DFT results

Calculations on Sr4TeS3 (space group Pm-3m) with WC (remark: doubtful: it includes the strain energy of another functional's geometry) yield an energy of mixing from SrS and SrTe in the Fm-3m structure of 85.03 meV/atom.